Simulation summary

Within GGA-PBEsol, Ni2GaAs in Pmn21 is found to have a magnetic moment of 0.00 μB per formula unit.
Within r2SCAN+U, Ca4MnO5 in P21/m is found to have a magnetic moment of 0.00 μB per formula unit.
LiAgO in I4/mmm was studied in r2SCAN+rVV10, where its magnetic moment equals 0.00 μB per formula unit.
Within r²SCAN, Rb3AmF8 in I4/mmm is found to have a magnetic moment of 4.00 μB per formula unit.
Within r2SCAN+U+rVV10, Rb2MnVBr6 in P21/c is found to have a magnetic moment of 8.0 μB per formula unit.
GdCoGe3 in I4mm was studied in HSE (remark: other calculations of this phase find no net moment), where its magnetic moment equals 6.94 μB per formula unit.
SrCu2P4 in I4/mmm was studied in r²SCAN, where its magnetic moment equals 0.00 μB per formula unit.
Within GGA-PBEsol, CoPtPdNi in P4mm (remark: another spin order may be lower) is found to have a magnetic moment of 3.29 μB per formula unit.
KNbF6 in R-3 was studied in GGA-PBE, where its magnetic moment equals 0.00 μB per formula unit.
Rb3PbLa4Ta5O21 in Pm was studied in GGA-PBEsol, where its magnetic moment equals 0.00 μB per formula unit.
Within r2SCAN+D3(BJ), C16H24I4CuN2 in C2 (remark: another spin order may be lower) is found to have a magnetic moment of 1.00 μB per formula unit.
Ba2LaF8 in Immm was studied in r²SCAN, where its magnetic moment equals 1.00 μB per formula unit.